1. orthorhombic Sr₂Bi₂O₇ (space group Imma): r²SCAN Cv(50 K) 51 J/(mol K), Cv(100 K) 113 J/(mol K), Cv(200 K) 189 J/(mol K), Cv(298 K) 226 J/(mol K), Cv(600 K) 260 J/(mol K), Cv(1000 K) 268 J/(mol K)
2. β-KCeF₄: r²SCAN+U Cv(50 K) 27.6 J/(mol K), Cv(100 K) 75.0 J/(mol K), Cv(200 K) 120.6 J/(mol K), Cv(298 K) 135.0 J/(mol K), Cv(600 K) 145.8 J/(mol K), Cv(1000 K) 148.2 J/(mol K)
3. cubic LiPdIn₂ (space group Fm3̄m): r²SCAN Cv(50 K) 40.8 J/(mol K), Cv(100 K) 68.0 J/(mol K), Cv(200 K) 87.6 J/(mol K), Cv(298 K) 93.6 J/(mol K), Cv(600 K) 98.0 J/(mol K), Cv(1000 K) 99.2 J/(mol K)
4. monoclinic NiP₂S₆ (space group C2): r²SCAN+rVV10 Cv(50 K) 36.9 J/(mol K), Cv(100 K) 95.4 J/(mol K), Cv(200 K) 160.2 J/(mol K), Cv(298 K) 188.1 J/(mol K), Cv(600 K) 214.2 J/(mol K), Cv(1000 K) 220.5 J/(mol K)
5. triclinic C₁₀H₁₆CoO₁₀ (space group P1̄): r²SCAN+U+rVV10 Cv(50 K) 67 J/(mol K), Cv(100 K) 155 J/(mol K), Cv(200 K) 285 J/(mol K), Cv(298 K) 385 J/(mol K), Cv(600 K) 592 J/(mol K), Cv(1000 K) 725 J/(mol K)
6. hexagonal ScAuSi (space group P6̄m2): r²SCAN Cv(50 K) 19.8 J/(mol K), Cv(100 K) 42.3 J/(mol K), Cv(200 K) 62.4 J/(mol K), Cv(298 K) 68.7 J/(mol K), Cv(600 K) 73.2 J/(mol K), Cv(1000 K) 74.1 J/(mol K)
7. orthorhombic Mg₃MnTe₄ (space group Pmn2₁): r²SCAN+rVV10 Cv(50 K) 78.4 J/(mol K), Cv(100 K) 133.6 J/(mol K), Cv(200 K) 176.8 J/(mol K), Cv(298 K) 188.8 J/(mol K), Cv(600 K) 196.8 J/(mol K), Cv(1000 K) 198.4 J/(mol K)
8. Cu2MnGeSe4 (space group Pmn21): r²SCAN Cv(50 K) 70.4 J/(mol K), Cv(100 K) 135.2 J/(mol K), Cv(200 K) 178.4 J/(mol K), Cv(298 K) 189.6 J/(mol K), Cv(600 K) 196.8 J/(mol K), Cv(1000 K) 198.4 J/(mol K)
9. trigonal LiCaAlF₆ (space group P3̄1c): r²SCAN Cv(50 K) 23.4 J/(mol K), Cv(100 K) 71.1 J/(mol K), Cv(200 K) 144.0 J/(mol K), Cv(298 K) 178.2 J/(mol K), Cv(600 K) 210.6 J/(mol K), Cv(1000 K) 219.6 J/(mol K); vs experimental value: LiCaAlF6 (P-31c): heat capacity 176 J/(mol K) (single crystal, Cr-doped)
10. monoclinic CrP₄ (space group C2/c): r²SCAN Cv(50 K) 7.5 J/(mol K), Cv(100 K) 35.5 J/(mol K), Cv(200 K) 81.0 J/(mol K), Cv(298 K) 101.0 J/(mol K), Cv(600 K) 118.0 J/(mol K), Cv(1000 K) 122.5 J/(mol K)
11. rhombohedral Tl(IO₃)₃ (space group R3̄): r²SCAN+rVV10 Cv(50 K) 70 J/(mol K), Cv(100 K) 135 J/(mol K), Cv(200 K) 211 J/(mol K), Cv(298 K) 252 J/(mol K), Cv(600 K) 300 J/(mol K), Cv(1000 K) 315 J/(mol K)
12. orthorhombic MgAuO₂ (space group Cmmm): r²SCAN Cv(50 K) 14.0 J/(mol K), Cv(100 K) 34.0 J/(mol K), Cv(200 K) 64.0 J/(mol K), Cv(298 K) 79.2 J/(mol K), Cv(600 K) 93.6 J/(mol K), Cv(1000 K) 97.6 J/(mol K)
13. rhombohedral Ba₆Os₂ON₆ (space group R3̄): r²SCAN Cv(50 K) 132 J/(mol K), Cv(100 K) 228 J/(mol K), Cv(200 K) 300 J/(mol K), Cv(298 K) 328 J/(mol K), Cv(600 K) 360 J/(mol K), Cv(1000 K) 369 J/(mol K)
14. monoclinic Mg₂CoNb₂O₈ (space group C2/c): r²SCAN+U Cv(50 K) 23 J/(mol K), Cv(100 K) 86 J/(mol K), Cv(200 K) 187 J/(mol K), Cv(298 K) 242 J/(mol K), Cv(600 K) 299 J/(mol K), Cv(1000 K) 315 J/(mol K)
15. trigonal TiSnGeO₆ (space group P3̄1c): r²SCAN Cv(50 K) 13.5 J/(mol K), Cv(100 K) 49.5 J/(mol K), Cv(200 K) 118.8 J/(mol K), Cv(298 K) 161.1 J/(mol K), Cv(600 K) 204.3 J/(mol K), Cv(1000 K) 216.9 J/(mol K)
16. CuS2 (space group Pnnm): r²SCAN Cv(50 K) 18.3 J/(mol K), Cv(100 K) 42.0 J/(mol K), Cv(200 K) 61.2 J/(mol K), Cv(298 K) 67.5 J/(mol K), Cv(600 K) 72.9 J/(mol K), Cv(1000 K) 74.1 J/(mol K)